Simulation summary

1. Ag2Nb4O7(SeO3)4 (P-1): r²SCAN electron effective mass 1.40 m_e
2. W2MoS6 (P-6m2): r2SCAN+rVV10 electron effective mass 0.72 m_e
3. In2SnI2Br2 (C2/m): r2SCAN+rVV10 electron effective mass 0.55 m_e
4. PbGe4O9 (C2), +1.2% uniaxial strain along [100]: PBEsol electron effective mass 1.36 m_e
5. Cs2BaZn2Se3S (Cm): r2SCAN+rVV10 electron effective mass 0.29 m_e
6. RbBa2SbO5 (Immm): r²SCAN electron effective mass 0.48 m_e
7. Cd4TeSeS2 (I-42m): r2SCAN+rVV10 electron effective mass 0.13 m_e
8. K2Se5 (C2/m), at 1 GPa: MGGAC electron effective mass 0.54 m_e
9. Li2MgPbS4 (I-4): BLYP electron effective mass 0.44 m_e
10. CsTiCl5 (Imm2): r2SCAN+rVV10 electron effective mass 13.00 m_e
11. Tl2CaP2O6 (R-3m): r²SCAN electron effective mass 0.71 m_e
12. NaCdAsO4 (I-4): HSE06 electron effective mass 0.45 m_e
13. Cs3Rb2CuBiSb (R3m): HLE17 electron effective mass 0.21 m_e
14. ZnWN2 (P63mc): HSE06+SOC electron effective mass 0.40 m_e
15. CmZnPO (R-3m): r²SCAN electron effective mass 0.64 m_e
16. Cr2V2OF6 (Fd-3m): r2SCAN+U electron effective mass 2.50 m_e